At the r²SCAN+U level, MoV2TiO10 (P21) shows a unit cell volume (28 atoms) of 425.6 Å³ and a volume per atom of 15.20 Å³.
At the PBE level, MoCl3·H2O (P-1) shows a unit cell volume (14 atoms) of 303.4 Å³.